{"formula": "K2BC3N3", "sg": "Fdd2", "xc": "r²SCAN", "absolute value of the nuclear quadrupole coupling constant of boron [MHz]": 0.828, "highest zero-field quadrupole resonance frequency of the B nuclei [MHz]": 0.414}